Q: What does r2SCAN give for TlPdRhF6 [P312]?
A: The E_above_hull is 26 meV per atom, the cohesion energy is 3.59 eV/atom, the mass per unit volume is 5.52 g cm⁻³ and the heat of formation with spin-orbit effects included is -1.690 eV/atom.